First-principles data

Calculations on BaAg3Ge (I4mm) with r²SCAN yield an interband ε2 (3 eV) of 7.6 and an interband ε2 (5 eV) of 4.7.
With r2SCAN+rVV10, we obtain for Y4GeTe2S (P2/m) an interband ε2 (3 eV) of 7.1 and an interband ε2 (5 eV) of 8.6.
With r²SCAN, we obtain for Mg2RhGa3 (C2/c) an interband ε2 (0.5 eV) of 53, an interband ε2 (0.75 eV) of 31, an interband ε2 (1 eV) of 28, an interband ε2 (1.25 eV) of 34, an interband ε2 (1.5 eV) of 32 and an interband ε2 (2 eV) of 29.
With r²SCAN, we obtain for SrAu5Al3 (Cmcm) an interband ε2 (0.5 eV) of 80, an interband ε2 (0.75 eV) of 54, an interband ε2 (1 eV) of 41, an interband ε2 (1.25 eV) of 35, an interband ε2 (1.5 eV) of 33 and an interband ε2 (2 eV) of 19.
Calculations on Sr2PdZn4Ge3 (P-4m2) with r²SCAN yield an interband ε2 (0.5 eV) of 36, an interband ε2 (0.75 eV) of 19, an interband ε2 (1 eV) of 17, an interband ε2 (1.25 eV) of 21, an interband ε2 (1.5 eV) of 13 and an interband ε2 (2 eV) of 21.
Calculations on Au4ZnSn (P2/m) with r²SCAN yield an interband ε2 (3 eV) of 8.8 and an interband ε2 (5 eV) of 4.7.
With r²SCAN, we obtain for LaRe2Si2 (Imma) an interband ε2 (3 eV) of 21 and an interband ε2 (5 eV) of 12.
Calculations on CaMg5Pd2 (Immm) with r²SCAN yield an interband ε2 (3 eV) of 4.0 and an interband ε2 (5 eV) of 2.3.